Calculated properties

1. AsCd2P3Sn2 (space group C2): DFT-LDA unit cell volume 400.3 Å³, number of formula units Z 2
2. ordered Cs2Se0.5Te0.5 (space group R-3m): DFT (PBEsol) unit cell volume (hexagonal axes, 18 atoms) 938.7 Å³, volume per atom 52.15 Å³
3. Ba8FO47Ta15Tc (space group P1): r2SCAN meta-GGA unit-cell volume (Z = 1) 1128 Å³
4. beta-Ag2MoO4: BLYP volume of the unit cell (56 atoms) 880.9 Å³
5. Bi2Cs3O12V3 (space group R3c): r2SCAN meta-GGA volume of the conventional unit cell (hexagonal axes, Z = 6) 2510 Å³
6. Ni2TaTi3 (space group Fmm2): r2SCAN meta-GGA volume of the conventional unit cell (24 atoms) 355.1 Å³, volume per atom 14.80 Å³
7. AlCl4I8SbSn3 (space group P-3): r2SCAN meta-GGA volume of the unit cell 1385 Å³, number of formula units Z 2, volume per atom 40.73 Å³
8. CdMgSe5Zn3 (space group R3m): r2SCAN+D3(BJ) unit-cell volume (hexagonal axes) 725.2 Å³, number of formula units Z 3, volume per atom 24.17 Å³
9. Cu2FeNiZr8 (space group P422): r2SCAN meta-GGA unit cell volume 223.9 Å³, number of formula units Z 1
10. Nb2S5Se2TeW2 (space group Pm): GFN1-xTB (tight binding) (remark: doubtful: it relaxed to a cell whose proportions differ from the given one's by over 8%) conventional cell volume (12 atoms) 207.3 Å³
11. Hf4SbAsP2 (space group P-6m2): DFT (PBEsol) unit-cell volume (8 atoms) 152.9 Å³, volume per atom 19.12 Å³
12. Ba2MoNdO6 (space group C2/m): r2SCAN+U volume of the conventional unit cell 313.0 Å³, number of formula units Z 2